With HSE06 + spin-orbit coupling, we obtain for free holes in tetragonal PbZr$_{3}$O$_{8}$ (I$\bar{4}$2m) a Seebeck coefficient at 600 K (doping 1e+18 per cm³) of 785 μV/K, a Seebeck coefficient at 600 K (doping 1e+19 per cm³) of 587 μV/K, a Seebeck coefficient at 600 K (doping 1e+20 per cm³) of 391 μV/K and a Seebeck coefficient at 600 K (doping 1e+21 per cm³) of 217 μV/K.
With r2SCAN + spin-orbit coupling, we obtain for electrons as charge carriers in tetragonal Cu$_{2}$HgO$_{4}$ (I4$_{1}$/a) (remark: The undoped crystal's own electrons and holes change the coefficient by 10 μV/K or more up to 10¹⁹ per cm³ at 600 K and up to 10²⁰ at 900 K, and the second set's often at heavier doping and lower temperature too. Those values hang on the gap, and on giving electrons and holes the same relaxation time. r2SCAN usually makes a gap too narrow. HSE06 gives these bands a gap of 1.58 eV) a Seebeck coefficient at 600 K (doping 1e+18 per cm³) of -308 μV/K, a Seebeck coefficient at 600 K (doping 1e+19 per cm³) of -391 μV/K, a Seebeck coefficient at 600 K (doping 1e+20 per cm³) of -287 μV/K and a Seebeck coefficient at 600 K (doping 1e+21 per cm³) of -111 μV/K.